Calculated properties

| Compound | Symmetry | System | Theory | Remark | Result |
|---|---|---|---|---|---|
| Rb2SnW3O12 | C2 | - | r2SCAN | - | n(Rb 4p) per atom summed over filled states 6.0; Rb 4p-band center vs. VBM (occupied states) -8.79 eV; n(Sn 5s) per atom summed over filled states 0.6; Sn 5s-band center vs. VBM (occupied states) -6.40 eV; n(Sn 5p) per atom summed over filled states 0.8; Sn 5p-band center vs. VBM (occupied states) -3.86 eV |
| rhombohedral GaIn₄As₃Bi₂ | R3m | - | PET-MAD-S 1.6 (machine-learned potential) | - | bulk modulus 47 GPa |
| Rb2SCl4 | I4/mmm | - | r²SCAN+rVV10 | - | heat of formation -1.41 eV per atom |
| Ca7Pt2Au2 | Imm2 | - | r2SCAN | - | bulk modulus 45 GPa |
| SrIrIn3 | P21/m | - | r2SCAN | - | plasma frequency ωp 3.87 eV; square root of the mean-square Fermi velocity 5.67 ×10⁵ m/s; λ × ρ0 19.8 ×10⁻¹⁶ Ω m²; minimum plasma energy ħω_p 2.92 eV; ωp,max 4.67 eV; ρ0λ along the best axis 14.2 ×10⁻¹⁶ Ω m² |
| rhombohedral Ga₄ZnAs₄S | R3m | carriers: electrons | HSE06 with spin-orbit coupling where it matters, at 300 K | - | n-type DOS effective mass md* at the HSE06 level 0.09 m_e |
| sphalerite ZnSe | - | p-type conduction | HSE06 + spin-orbit coupling | - | S at carrier concentration 1e+18 cm⁻³ and T = 900 K 663 μV K⁻¹; S at carrier concentration 1e+19 cm⁻³ and T = 900 K 466 μV K⁻¹; S at carrier concentration 1e+20 cm⁻³ and T = 900 K 274 μV K⁻¹; S at carrier concentration 1e+21 cm⁻³ and T = 900 K 125 μV K⁻¹ |
| tetragonal IrFeLaGe₂ | I4̄m2 | - | r2SCAN | - | magnetic moment per atom 0.00 Bohr magnetons per atom |
| Sc2O3 | R-3c | at 600 K | r2SCAN | - | cubic-to-harmonic force ratio in percent at classical thermal displacements 20; percentage share of four-phonon interactions in the scattering of heat-conducting phonons 7; wave-like tunneling share of κL in percent 11 |
| wurtzite ZnO | P63mc | Cl on O's site next to Sn on Zn's site | HSE06 | - | metastable (2+/3+) thermodynamic transition level above the valence band edge 2.14 eV; metastable (2+/3+) thermodynamic transition level below the conduction band edge 0.39 eV; metastable (+/2+) thermodynamic transition level above the valence band edge 1.90 eV; metastable (+/2+) thermodynamic transition level below the conduction band edge 0.63 eV |
| orthorhombic In₂CdCl₄ | Pbam | - | r²SCAN+rVV10 | - | band-gap shift per unit pressure -342 meV/GPa; calculated change in band gap per unit volumetric strain 6.54 eV; calculated direct band gap deformation potential ∂Eg,dir/∂ln V 6.54 eV; bulk modulus B 19.1 GPa |
| monoclinic GeVTe₆ | C2/m | - | r²SCAN+rVV10 | - | hull distance 30 meV atom⁻¹; cohesive energy 3.19 eV per atom; ρ_calc 6.28 g/cc; formation enthalpy with spin-orbit coupling -0.187 eV per atom |
| Fe2RhAl4 | P2/m | - | r²SCAN + spin-orbit coupling | - | magneto-crystalline anisotropy energy density K_MCA 0.14 MJ/m³ |
| monoclinic NH₄NaPO₃F·H₂O | Pc | - | r²SCAN+rVV10 and r²SCAN | signs depend on the cell's orientation | piezoelectric strain constant d31 -0.9 pC/N; piezoelectric strain constant d32 1.2 pC/N; piezoelectric strain constant d33 0.1 pC/N; piezoelectric strain constant d35 -10.5 pC/N |
| orthorhombic Zn₄CuRh | Cmcm | - | r2SCAN | - | ρλ along the worst axis 12.6 ×10⁻¹⁶ Ω m² |
| Cu4Be | P21/m | (11-2) surface, slab: large | BEEF-vdW, on RPBE's structures | - | BEEF-vdW chlorine adsorption energy E_ads -1.25 eV; BEEF-vdW adsorption energy of OH -1.17 eV; BEEF-vdW adsorption energy difference E_ads(Cl) − E_ads(OH) -0.08 eV |
| trigonal NpAgRbCl₆ | P3̄1c | - | r²SCAN+rVV10 | - | NN Np–Cl separation 2.62 Å; NN Ag–Cl separation 2.74 Å; NN Rb–Cl separation 3.23 Å |
| chalcopyrite ZnSiSb₂ | - | - | r2SCAN | - | ρ_calc 5.10 g/cc; signed distance to the hull of all other phases (positive above) 45 meV atom⁻¹; cohesive energy 2.84 eV per atom |
| Na4SnTe4 | P212121 | - | r²SCAN + spin-orbit coupling | - | energy separation of the spin-split valence bands 24 meV; spin-splitting parameter α of the valence band 0.19 eV Å; spin-orbit-induced spin splitting in the conduction band 11 meV; conduction-band spin-splitting constant α 0.18 eV Å |
| WMoRuNi | Pmm2 | - | rSCAN | doubtful: it includes the strain energy of another functional's geometry | heat of formation 0.08 eV per atom |
| Ca4InGa3 | Pmm2 | - | r2SCAN | - | PDOS(EF) of calcium 3d orbitals per eV per atom of Ca 0.30; PDOS(EF) of indium 5s orbitals per eV per atom of In 0.020; PDOS(EF) of indium 5p orbitals per eV per atom of In 0.41; PDOS(EF) of gallium 4s orbitals per eV per atom of Ga 0.021; PDOS(EF) of gallium 4p orbitals per eV per atom of Ga 0.49 |
| orthorhombic PbTl₂SiO₄ | Pmn2₁ | - | HSE06 | - | calculated min. direct gap 2.58 eV; calculated Eg^SOC 2.39 eV; calculated SOC-corrected minimum direct gap 2.51 eV |
| orthorhombic Cd₄OS₃ | Pmn2₁ | vanadium-on-Cd substitution, crystallographic site 2a located at 0, 0.82, 0.45 | r²SCAN with HSE06 band edges | further charges may be stable | (2+/3+) thermodynamic transition level above the valence band edge 0.30 eV; (2+/3+) thermodynamic transition level below the conduction band edge 1.46 eV; (+/2+) thermodynamic transition level above the valence band edge 0.72 eV; (+/2+) thermodynamic transition level below the conduction band edge 1.05 eV |
| monoclinic CrAlY₂O₆ | P2₁/c | - | HSE06 | - | calculated min. direct gap 5.17 eV |
| trigonal Y₂CaTe₃ | P3̄m1 | - | r2SCAN | - | volume per atom 30.2 Å3/atom |
| CsNaO2Cl | Cm | - | PBEsol | - | bulk modulus 20 GPa |
| orthorhombic AlGaSrBa | Amm2 | - | r2SCAN | - | bulk modulus 25 GPa |
| monoclinic AlAgP₂S₆ | C2 | - | r²SCAN+rVV10 shifted to the HSE06 gap | - | photon energy hν at the 1 per micron onset of direct absorption 3.33 eV; calculated absorption onset relative to the band gap 0.52 eV; photon energy hν at the 10 per micron onset of direct absorption 3.52 eV; direct-transition absorption coefficient α(589 nm) 0.00 per μm; ideal PCE at 0.5 μm absorber thickness (direct transitions only) 1.8 % |
| monoclinic Mn₃K₂F₈ | C2/m | - | r²SCAN+U | - | hull distance 49 meV atom⁻¹; ρ_calc 3.05 g/cc |
| orthorhombic SnAg₂Te₃ | Imm2 | - | r²SCAN+rVV10 | - | volume per atom 32.9 Å3/atom |
| RbErS2 | R-3m | - | r²SCAN and r²SCAN+rVV10 | - | ε_inf 4.49; ionic dielectric constant ε_ion 6.29; n 2.12; linear birefringence 0.206; sub-bandgap reflectance 0.129; electronic polarisability 13.5 Å³ per formula unit |
| double perovskite MgLa₂GeO₆ | - | La-on-Mg antisite, in the growth environment that most promotes this defect | r²SCAN with HSE06 band edges | - | ΔEf(q = +1) with the Fermi energy at the VBM 0.79 eV |